Calculated properties

Within DFT-PBEsol, ZrWO4 in Pc is found to have an atomic volume of 10.9 Å³ per atom.
Within TM, NaFeO6Cl in P312 is found to have an atomic volume of 10.8 Å³ per atom.